DFT results

1. Ag$_2$HgS$_3$SiTe (No. 8), Co$_\text{i}$: the study of a defect (r2SCAN+rVV10, against HSE06's band edges) defect's formation energy in mid-gap, under the growth that favours it 1.64 eV, interstitial's formation energy in mid-gap, from its element 1.03 eV
2. amorphous (HfO$_2$)$_{0.591}$(ZrO$_2$)$_{0.273}$(Ta$_2$O$_5$)$_{0.085}$(Al$_2$O$_3$)$_{0.051}$: r2SCAN+rVV10 (remark: a learned potential made the glass) harmonic heat capacity (500 K) 0.380 J/(g K), harmonic heat capacity (600 K) 0.393 J/(g K)
3. HfSc$_5$Zn$_4$ (No. 123): r2SCAN permittivity at 633 nm (ε1) 0.61, permittivity at 633 nm (ε2) 15
4. AuBaPdSb$_2$ (No. 11): r2SCAN+rVV10 quadrupole coupling size (Pd) 36.0 MHz, highest NQR line (Pd) 10.8 MHz
5. NbFe6Ge6 (P6/mmm): r2SCAN resistivity times mean free path along worst axis 26.2 ×10⁻¹⁶ Ω m²
6. (211)-oriented AlNbOsTc surface (No. 216): r2SCAN surface energy 2.96 J/m²
7. Mg5SeS4 (I4/mmm), at 600 K: r2SCAN frequency below which heat is carried (50%) 65 cm-1, frequency below which heat is carried (90%) 201 cm-1
8. C14H4S12 (P-1): r2SCAN+rVV10 gap slope with pressure -176 meV/GPa, calculated gap slope with log volume 2.41 eV, calculated least direct gap slope with log volume 2.12 eV, hydrostatic bulk modulus 13.7 GPa